DFT results

Calculations on Zr2Co21B6 (Fm-3m) with DFT (r2SCAN) yield a net magnetic moment of 0.95 μB per atom.

With r2SCAN+rVV10, we obtain for rock-salt TlCl (Fm-3m) a net magnetic moment of 0.00 μB per atom.

Calculations on NaMoCl6 (R-3) (+2% axial strain in the [0001] direction) with DFT (LDA) yield a net magnetic moment of 0.13 μB per atom.

Calculations on TaNbSiTe4 (P2_1/c) with r2SCAN+rVV10 yield a net magnetic moment of 0.00 μB per atom.

Calculations on V3Ru5CuGe (R3m) with DFT (r2SCAN) yield a net magnetic moment of 0.00 μB per atom.

Calculations on Ca6CoN5 (P6_3/mcm) with DFT (r2SCAN) yield a net magnetic moment of 0.00 μB per atom.

With r2SCAN+rVV10, we obtain for AgFe2GaTe4 (I-42m) a net magnetic moment of 0.00 μB per atom.

With DFT (PBEsol), we obtain for Ni5Al3 (P3m1) (FM spin arrangement) a net magnetic moment of 0.16 μB per atom.

With DFT (r2SCAN), we obtain for Mg2Fe2Tc2O9 (P-3c1) a net magnetic moment of 0.00 μB per atom.

With N12, we obtain for Fe4CoNi2 (Fmm2) a net magnetic moment of 1.79 μB per atom.

With r2SCAN+U, we obtain for BaMgMoF7 (P21/c) a net magnetic moment of 0.00 μB per atom.

With DFT (r2SCAN), we obtain for La2CoRu3Ga4 (P-4m2) a net magnetic moment of 0.00 μB per atom.

Calculations on PbRuTeO6 (P312) with vdW-DF2 yield a net magnetic moment of 0.22 μB per atom.

With r2SCAN+rVV10, we obtain for In2UO6 (P321) a net magnetic moment of 0.00 μB per atom.

With hybrid DFT (HSE06), we obtain for BaSrScFeO6 (F-43m) (same cell size and shape as BaSrLaFeO6) a net magnetic moment of 0.30 μB per atom.

Calculations on Ca5AgO6 (C2/m) with DFT (r2SCAN) yield a net magnetic moment of 0.00 μB per atom.

With PBEsol+SOC, we obtain for Mn2FeSi (Pmmm) (remark: doubtful) a net magnetic moment of 0.51 μB per atom.

Calculations on La4Ce3YN8 (R-3m) with DFT (r2SCAN) yield a net magnetic moment of 0.10 μB per atom.

Calculations on BaMnF4 (Cmc2_1) with r2SCAN+U yield a net magnetic moment of 0.00 μB per atom.

With r2SCAN+rVV10, we obtain for MgSc2Te4 (C2/m) a net magnetic moment of 0.00 μB per atom.

With GAM, we obtain for Mn6Mo2W (Fmmm) (remark: doubtful) a net magnetic moment of 1.69 μB per atom.

With r2SCAN+rVV10, we obtain for Ca4PuSe5 (I4/mmm) a net magnetic moment of 0.00 μB per atom.

Calculations on AgScTe2 (R-3m) with r2SCAN+rVV10 yield a net magnetic moment of 0.00 μB per atom.

With r2SCAN+rVV10, we obtain for Na3TcCl7 (Cm) a net magnetic moment of 0.00 μB per atom.